formula & space group & functional & remark & result \\
\hline
C2 Mo1 Ti2 & P$\bar{6}$m2, no. 187 & BEEF-vdW & - & cell volume V 122.2 Å³; number of formula units Z 2 \\
Hf2 W3 & R$\bar{3}$m, no. 166 & OFR2 & - & cell volume V (hexagonal axes, Z = 3) 260.3 Å³ \\
B20 CoSi & - & GFN1-xTB (tight binding) & - & cell volume V 91.88 Å³; number of formula units Z 4 \\
Mg2Si & Fm-3m & PET-MAD-S 1.6 (machine-learned potential) & - & cell volume V (12 atoms) 253.7 Å³ \\
GeSn6C & P3m1 & DFT-PBEsol & - & cell volume V 225.1 Å³; number of formula units Z 1; volume per atom 28.14 Å³ \\
Au3 In2 Pd2 & C2/m, no. 12 & DFT (r2SCAN) & - & cell volume V (Z = 2) 247.3 Å³ \\
Ir1 Ta1 Ti2 & Ama2, no. 40 & DFT-PBEsol & - & cell volume V (16 atoms) 250.6 Å³ \\
As6 Ga6 In1 Sb1 & R3m, no. 160 & DFT (r2SCAN) & - & cell volume V (hexagonal axes) 1026 Å³; number of atoms in the cell 42 \\
La1 Lu1 O3 & C2/m, no. 12 & DFT-PBE & - & cell volume V 296.9 Å³; number of formula units Z 4 \\
Pt2 Se6 Zr1 & P$\bar{3}$m1, no. 164 & GFN1-xTB (tight binding) & doubtful: it relaxed to a cell whose proportions differ from the given one's by over 8% & cell volume V (Z = 1) 182.3 Å³ \\
Hf2NbMn3 & P4/mmm & BEEF-vdW & doubtful & cell volume V (Z = 1) 92.07 Å³; volume per atom 15.34 Å³ \\
Bi1 Lu2 Sb1 & R$\bar{3}$m, no. 166 & PET-OMat-S (machine-learned potential) & - & cell volume V (hexagonal axes, Z = 3) 352.2 Å³; volume per atom 29.35 Å³ \\
Ni1 Si2 Yb1 & Cmcm, no. 63 & DFT (r2SCAN) & - & cell volume V 255.8 Å³; number of formula units Z 4 \\
SrP5 & P21/m & DFT (r2SCAN) & - & cell volume V (Z = 2) 272.4 Å³; volume per atom 22.70 Å³ \\
O5 Sb1 Y2 & P2$_1$/m, no. 11 & r²SCAN+rVV10 & - & cell volume V 865.3 Å³; number of atoms in the cell 64 \\
Ni2 O3 & C2/m, no. 12 & DFT (r2SCAN) & - & cell volume V (20 atoms) 183.8 Å³ \\
Ag1 Se1 Tl1 & Pnma, no. 62 & HSE06+D3 & - & cell volume V (Z = 4) 278.5 Å³ \\
SrSb2 & P21/m & DFT-PBEsol & - & cell volume V (6 atoms) 181.9 Å³; volume per atom 30.32 Å³ \\
In1 P1 S1 Sn1 & R3m, no. 160 & DFT (r2SCAN) & - & cell volume V (hexagonal axes) 313.4 Å³; number of atoms in the cell 12 \\
Cl1 Ta1 & P6$_3$/m, no. 176 & r²SCAN+rVV10 & - & cell volume V 274.3 Å³; number of formula units Z 6 \\
Be1 S2 Te1 Zn2 & P3m1, no. 156 & mBEEF & - & cell volume V (Z = 1) 124.8 Å³ \\
Ca1 Cd1 Rh3 Sn1 & P3m1, no. 156 & DFT-PBE & - & cell volume V (Z = 1) 105.5 Å³ \\
Ba6 Ga2 Ir1 & P$\bar{6}$2m, no. 189 & DFT (r2SCAN) & - & cell volume V (9 atoms) 343.7 Å³ \\
Al3 Pt1 Ti2 & Cmmm, no. 65 & PET-OMat-S (machine-learned potential) & - & cell volume V (Z = 2) 186.8 Å³ \\
ThTe2 & Pnma & DFT (r2SCAN) & - & cell volume V 384.3 Å³; number of formula units Z 4; volume per atom 32.03 Å³ \\
Mg1 O2 Zn1 & Pmm2, no. 25 & DFT-PBEsol & - & cell volume V 142.5 Å³; number of formula units Z 3 \\
Ag1 Bi1 Ca1 Sr1 & F$\bar{4}$3m, no. 216 & WC & - & cell volume V 462.8 Å³; number of atoms in the cell 16 \\
Al1 As1 Mg10 & Amm2, no. 38 & MACE-MPA-0 (machine-learned potential) & - & cell volume V 521.2 Å³; number of formula units Z 2 \\
alpha-Ga$_4$GeO$_8$ & - & hybrid DFT (HSE06) & - & cell volume V 282.4 Å³; number of atoms in the cell 26 \\
In2 Ni3 & P$\bar{3}$m1, no. 164 & DFT (r2SCAN) & - & cell volume V 77.45 Å³; number of formula units Z 1 \\
Ta5WRu6 & Immm & DFT (r2SCAN) & - & cell volume V (24 atoms) 373.9 Å³ \\
alpha-SnS & - & RPBE & - & cell volume V 232.8 Å³; number of atoms in the cell 8; volume per atom 29.10 Å³ \\